- AgInSn (space group Ima2): r²SCAN CIE 1976 lightness 92, a* (CIELAB colour) 0.00, CIE 1976 b* coordinate 2, chroma (C*_ab) 2
- cubic InRh₄Te₈ (space group F4̄3m): r²SCAN+rVV10 CIE 1976 lightness 72, a* (CIELAB colour) -1, CIE 1976 b* coordinate 1, chroma (C*_ab) 2